Computed values

Calculations on Sr2PtZn (P21/m) with DFT (r2SCAN) yield a resistivity–mean free path product along the worst axis of 30.9 ×10⁻¹⁶ Ω m².